Computed values

With r²SCAN, we obtain for Au5Cu4Pd in P4/mmm, tetragonal an ε_2^inter(3 eV) of 7.6 and an ε_2^inter(5 eV) of 4.8.
Calculations on AuIr2B2 in I4/mmm, tetragonal with r²SCAN yield a plasma energy of 4.93 eV, a v_F,rms of 6.68 ×10⁵ m/s, a bulk resistivity × electron mean free path of 14.4 ×10⁻¹⁶ Ω m², a minimum unscreened plasma frequency of 1.40 eV, a largest intraband plasma frequency of 5.96 eV and a product of bulk resistivity and mean free path (ρ_0λ) along the optimal axis of 9.88 ×10⁻¹⁶ Ω m².